triclinic C4H8N10O8 (space group P-1, no. 2) (at 3 GPa) was studied in HSE06+D3(BJ) (remark: doubtful: the cell isn't fully relaxed), where its calculated band gap equals 3.8 eV.
orthorhombic CaTa2Si4O14 (space group Pmc2_1, no. 26) was studied in r²SCAN, where its shear modulus equals 55 GPa and its Young's modulus equals 134 GPa.
Within r²SCAN, orthorhombic In4GaBi (space group Immm, no. 71) is found to have a states at the Fermi level per eV per atom of its element (In 5s) of 0.14, a states at the Fermi level per eV per atom of its element (In 5p) of 0.27, a states at the Fermi level per eV per atom of its element (Ga 4s) of 0.077, a states at the Fermi level per eV per atom of its element (Ga 4p) of 0.29, a states at the Fermi level per eV per atom of its element (Bi 6s) of 0.048 and a states at the Fermi level per eV per atom of its element (Bi 6p) of 0.42.
LaMnRuC2 (space group I-4m2) was studied in r²SCAN, where its shear modulus equals 62.8 GPa, its Young's modulus equals 165 GPa, its Poisson ratio equals 0.31, its density equals 7.59 g/cm³, its hydrostatic bulk modulus equals 146 GPa and its universal anisotropy index equals 1.5.